| Crystal | Functional | O(1s) core-electron binding energy shift [eV] | Si 2p CLS (right atom) [eV] |
|---|---|---|---|
| +1%-strained H3CO–Si(O)(O)–O–Si–CCH dimer surface | r²SCAN ΔSCF with a full core hole | 0.28 | 1.44 |